{"formula": "intermetallic In3Sn", "sg": "P63/mmc", "xc": "MACE-MPA-0 (machine-learned potential)", "lowest ω_opt(Γ) (< 0 if imaginary) [1/cm]": 15.65}